HSE06 hybrid DFT predicts that Ti3Pd4As4 (space group I-42m) has a theoretical least direct gap of 1.29 eV and a theoretical band gap with spin-orbit coupling of 1.10 eV.